Simulation summary

According to HSE06 with spin–orbit coupling, holes in HgCd4S5 in R3m has a Seebeck coefficient at 600 K (doping 1e+18 per cm³) of 619 μV/K, a Seebeck coefficient at 600 K (doping 1e+19 per cm³) of 421 μV/K, a Seebeck coefficient at 600 K (doping 1e+20 per cm³) of 224 μV/K and a Seebeck coefficient at 600 K (doping 1e+21 per cm³) of 74 μV/K.
According to r2SCAN, In5PAs2Sb2 in C2/m (+6.75% shear strain between [001] and [010]) has a lowest optical phonon at the zone centre (negative if imaginary) of 15.04 cm⁻¹.